Simulation summary

Formula  Symmetry  Method  Reflectance (λ = 450 nm) [%]  Reflectance (λ = 550 nm) [%]  Reflectance (λ = 633 nm) [%]  Reflectance (λ = 650 nm) [%]
CaAu2In4  Cmmm  r2SCAN meta-GGA  79  77  78  78
LaCu2As2O4Se2  C2/m  r2SCAN meta-GGA  28  27  29  29
Ti2ZnN (titanium zinc nitride)  Cmcm  r2SCAN meta-GGA  50  53  52  53
intermetallic CaNi5Ga2  Immm  r2SCAN meta-GGA  56  62  65  65
Ba3LaBi2O9  P-3m1  r2SCAN meta-GGA  16  19  15  15
Cu3P (copper(I) phosphide)  P63cm  r2SCAN meta-GGA  53  52  49  49
intermetallic Sc5Ni2Pd  I4/mcm  r2SCAN meta-GGA  48  50  54  54
S3 Se1 Sn3  P21/m  r²SCAN+rVV10  39  36  35  34
Sr3Ni3Ga8  Immm  r2SCAN meta-GGA  50  53  57  57
HfNbB3 (hafnium niobium boride)  Cmcm  r2SCAN meta-GGA  49  52  52  52
intermetallic CaY2Mg6  P6/mmm  r2SCAN meta-GGA  59  60  62  62
kappa-phase Zr9Mo4O3  -  r2SCAN meta-GGA  55  56  59  59